Calculated properties

* YMnGaO₅ [No. 55]: r²SCAN+U nearest-neighbour Ga–O distance 1.87 Å, nearest-neighbour Mn–O distance 1.88 Å, nearest-neighbour Y–O distance 2.32 Å
* Ga4SnS7 [Pc]: DFT (r2SCAN) nearest-neighbour Ga–S distance 2.22 Å, nearest-neighbour Sn–S distance 2.65 Å